When fcc ruthenium is calculated with optB86b-vdW, the conventional cell volume (4 atoms) is 54.47 Å³.
When C1 Si4 Sn3 [Pmm2] is calculated with GFN1-xTB (tight binding), the cell volume (Z = 1) is 169.2 Å³ and the volume per atom is 21.15 Å³.
We ran SCAN on Hf1 Ir4 Sc1 [F$\bar{4}$3m] and found that its volume of the conventional unit cell (Z = 4) is 381.7 Å³.
When Zn2Hg3S2Te3 [Cm] is calculated with PBEsol, the unit cell volume is 561.9 Å³ and the number of formula units Z is 2.
When H1 S2 Sb1 [C2/m] is calculated with rVV10, the volume of the conventional unit cell is 346.3 Å³ and the number of atoms in the cell is 16.
When La2CoIn [Cmcm] is calculated with PBEsol, the unit cell volume is 413.1 Å³, the number of atoms in the cell is 16 and the volume per atom is 25.82 Å³.
We ran PET-OMAD-S (machine-learned potential) on Mo1 P4 Ta2 W1 [P3m1] and found that its unit cell volume (8 atoms) is 118.2 Å³.
We ran PET-MAD-S 1.6 (machine-learned potential) on Pb2 S1 Se1 [P4/mmm] and found that its volume of the unit cell (4 atoms) is 112.6 Å³.
We ran PET-OMAD-S (machine-learned potential) on Cu3Rh [Pm-3m] and found that its unit cell volume (Z = 1) is 47.81 Å³ and its volume per atom is 11.95 Å³.
We ran PBEsol on Co7 Rh1 [P$\bar{6}$m2] and found that its unit cell volume is 87.18 Å³ and its number of atoms in the cell is 8.
We ran LDA on Ba4 O15 Sn5 Sr1 [P4/mmm] and found that its volume of the unit cell is 338.3 Å³ and its number of formula units Z is 1.
We ran r²SCAN+D3(BJ) on Br1 Ga1 S1 [Pmn2$_1$] and found that its unit cell volume (6 atoms) is 153.3 Å³.
When Al4 La3 O12 Y1 [Im$\bar{3}$m] is calculated with r²SCAN+D3(BJ)-ATM, the volume of the unit cell (40 atoms) is 423.0 Å³.
We ran PBEsol on Hf1 Nb1 O8 Ti1 Zr1 [Pmmm] and found that its cell volume V is 142.2 Å³ and its number of atoms in the cell is 12.
We ran r²SCAN on MgTiAs2O6 [P3m1] and found that its conventional cell volume (10 atoms) is 135.6 Å³.
When Co1 Ge1 Mn1 [P6$_3$/mmc] is calculated with r²SCAN (remark: doubtful), the volume of the unit cell is 76.30 Å³ and the number of formula units Z is 2.